DFT results

At the DFT (r2SCAN) level, CaFe2Si3 in Cmcm, no. 63 shows a mean Bader charge (Ca) of 1.35 e, a mean Bader charge (Fe) of -0.31 e and a mean Bader charge (Si) of -0.25 e. According to DFT (r2SCAN), Sc6Rh5Pd in Immm, no. 71 has a mean Bader charge (Sc) of 1.58 e, a mean Bader charge (Rh) of -1.61 e and a mean Bader charge (Pd) of -1.42 e. At the r2SCAN+rVV10 level, C10H10AgN3O5 in P-1, no. 2 shows a mean Bader charge (Ag) of 0.61 e, a mean Bader charge (C) of 0.32 e, a mean Bader charge (O) of -0.83 e, a mean Bader charge (N) of -0.57 e and a mean Bader charge (H) of 0.20 e. At the r2SCAN+rVV10 level, K3AsSe3 in P2_13, no. 198 shows a mean Bader charge (K) of 0.80 e, a mean Bader charge (As) of 0.46 e and a mean Bader charge (Se) of -0.95 e. At the DFT (r2SCAN) level, ZrNbP in Pnma, no. 62 shows a mean Bader charge (Zr) of 1.34 e, a mean Bader charge (Nb) of 0.44 e and a mean Bader charge (P) of -1.78 e. At the r2SCAN+U level, Fe10O11 in P-1, no. 2 shows a mean Bader charge (Fe) of 1.52 e and a mean Bader charge (O) of -1.38 e. At the r2SCAN+U level, Cs2VH4F10 in P21/c shows a mean Bader charge (Cs) of 0.96 e, a mean Bader charge (V) of 2.44 e, a mean Bader charge (H) of 0.75 e and a mean Bader charge (F) of -0.74 e. At the DFT (r2SCAN) level, La2CoSi3 in Fmmm shows a mean Bader charge (La) of 1.49 e, a mean Bader charge (Co) of -0.66 e and a mean Bader charge (Si) of -0.77 e. According to DFT (r2SCAN), Ti3Ni5P4 in Pm, no. 6 has a mean Bader charge (Ti) of 1.46 e, a mean Bader charge (Ni) of -0.03 e and a mean Bader charge (P) of -1.05 e. At the DFT (r2SCAN) level, CaCu2Zn2 in I4/mmm shows a mean Bader charge (Ca) of 1.41 e, a mean Bader charge (Cu) of -0.62 e and a mean Bader charge (Zn) of -0.09 e. At the DFT (r2SCAN) level, CaCrTeO6 in P-31c, no. 163 shows a mean Bader charge (Ca) of 1.69 e, a mean Bader charge (Cr) of 2.08 e, a mean Bader charge (Te) of 3.41 e and a mean Bader charge (O) of -1.20 e. According to DFT (r2SCAN), Zr2NiRuSb2 in I-42d has a mean Bader charge (Zr) of 1.57 e, a mean Bader charge (Ni) of -0.88 e, a mean Bader charge (Ru) of -1.27 e and a mean Bader charge (Sb) of -0.50 e.